Simulation summary

HSE06 hybrid DFT predicts that ordered In0.5Al0.5Ge [P4/mmm] (remark: doubtful: it relaxed to a cell whose proportions differ from the given one's by over 8%; without LO-TO splitting) has a highest Γ-point phonon frequency of 224 1/cm.
HSE06 hybrid DFT gives LiAg2TaSe4 [P-42m] a ΔHf of -0.77 eV per atom.
r2SCAN meta-GGA gives Ca8IrBi2 [C2/m] a minimum calcium–iridium bond distance d_min of 2.90 Å and a minimum calcium–bismuth bond distance d_min of 3.28 Å.
r2SCAN+rVV10 gives RbKPtS2 [Imm2] a magnitude of the K quadrupole coupling constant of 1.87 MHz, a K NQR frequency ν_NQR (highest line) of 1.07 MHz, a principal EFG component Vzz at the S site of -10.6 ×10²¹ V/m², a quadrupole asymmetry parameter for sulfur of 0.60, a magnitude of the S quadrupole coupling constant of 17.8 MHz and a S NQR frequency ν_NQR (highest line) of 9.42 MHz.
r2SCAN+U gives monoclinic titanium(II) oxide [C2/m] (300 K) a median MFP of heat-carrying phonons of 65 nm, a median group velocity vg of the heat carriers of 4.2 km s⁻¹ and a median heat-carrier lifetime of 13 ps.
WC gives the (0001) surface of MoRu2 [P63/mmc] (19.6 Å film) (remark: doubtful: it includes the strain energy of another functional's geometry) a specific surface energy of 2.42 J/m^2.
HSE06 hybrid DFT predicts that Na3Sc2PuSe6 [C2/m] has a calculated Eg of 1.91 eV.
DD-RSH-CAM with spin-orbit coupling gives MgBe2Se3 [Cc] a calculated Eg of 3.98 eV.
r2SCAN+rVV10 gives ZnSnAs2 (101)/CdGeAs2 (101), fit 2 a work of separation (WoS) of 1.47 J/m^2, a shortest interatomic distance across the interface of 2.45 Å and a dipole-induced energy shift at the interface of 0.16 eV.
r2SCAN meta-GGA predicts that Ca2IrPd3Ga4 [P-4m2] has a Drude plasma energy ħΩ_p of 4.29 eV, a √⟨v_F²⟩ of 5.82 ×10⁵ m/s, a resistivity–mean free path product (ρλ) of 16.6 ×10⁻¹⁶ Ω m², a min. plasma freq. of 3.93 eV, an ωp,max of 4.46 eV and a product of bulk resistivity and mean free path (ρ0λ) along the optimal axis of 15.0 ×10⁻¹⁶ Ω m².
When B2O3 (α, hexagonal, P3121) is measured, the formation enthalpy is -302 kcal/mol (298 K). r2SCANh gives B2O3 (diboron trioxide) [P3_2] a ΔHf of -2.54 eV per atom.
r2SCAN meta-GGA predicts that Ca3Au8Sn [R3m] (remark: metallic, and in good metals electrons carry most of the heat) has a B/G ratio of 4.33, a speed of longitudinal sound waves of 3.15 km s⁻¹, a shear-wave speed cs of 1.33 km s⁻¹, a Debye-averaged speed of sound of 1.50 km s⁻¹, a T_Debye of 162 K and a minimum lattice contribution to the thermal conductivity of 0.42 W/m·K.